Computed values

* Ti₆Ga₂C in P-62m: r2SCAN occupation n_3d per Ti atom 2.9, E_F-referenced center of mass of the occupied Ti 3d partial DOS -1.41 eV, occupation n_4s per Ga atom 1.2, E_F-referenced center of mass of the occupied Ga 4s partial DOS -6.68 eV, occupation n_4p per Ga atom 2.6, E_F-referenced center of mass of the occupied Ga 4p partial DOS -2.31 eV
* Na₂SrUS₄ in I-4m2: r2SCAN mean Na Bader volume 9.7 Å3, mean Sr Bader volume 18.0 Å3, mean U Bader volume 20.5 Å3, mean S Bader volume 34.7 Å3
* CaNi₃(CO₃)₄ in R32: r²SCAN+U opposite-spin valence band edge below the VBM 0.21 eV, opposite-spin conduction band edge above the CBM 0.17 eV
* K₃Mg₂PaO₆ in C2/m: r2SCAN nearest-neighbour bond length d(Mg–O) 2.18 Å, nearest-neighbour bond length d(Pa–O) 2.19 Å, nearest-neighbour bond length d(K–O) 2.67 Å
* RbCaPO4 in P21/m, (001) surface: r2SCAN surface energy per unit area 0.23 J/m^2
* CaMn₂C₂ in I4/mmm: r2SCAN real dielectric function ε_1(633 nm) 1.8, absorptive part ε_2 of the complex permittivity for 633 nm light 12
* YAlGeO₅ in Pbam, (0 1 0) surface plane, outermost layer 2 O, subsurface Y, from the bulk band edges: r2SCAN surface ionization energy 8.30 eV
* TiTa5Ir2 in P-4m2: r2SCAN plasma energy ħω_p along a 3.8 eV, plasma energy along the c axis 4.1 eV